cubic PbPd2Tm (space group Fm-3m) by r²SCAN -> volume of the conventional unit cell (Z = 4) 311.8 Å³, volume per atom 19.49 Å³
beta-tin germanium (space group I41/amd) by GFN1-xTB (tight binding) -> volume of the conventional unit cell 76.95 Å³, number of atoms in the cell 4
monoclinic In4SSe2Te (space group Cm) by PET-OMAD-S+D3(BJ) (machine-learned potential) -> volume of the conventional unit cell 448.6 Å³, number of formula units Z 2
tetragonal AgIrLi4Sn2 (space group P-4m2) by r²SCAN -> volume of the conventional unit cell 130.6 Å³, number of atoms in the cell 8